Compound & Symmetry & Functional & Electron affinity of the monolayer [eV] & Vertical distance between the top and bottom atoms of a layer [Å] & Center-to-center distance between adjacent layers in the bulk [Å] & Closest interlayer contact distance [Å] \\
\hline
SbSe$_2$ & C2/m, No. 12 & r2SCAN+rVV10 & 3.91 & 3.17 & 5.25 & 3.30 \\
BaSn2O3 & Pca21 & r2SCAN+rVV10 & 2.97 & 6.91 & 8.54 & 3.35 \\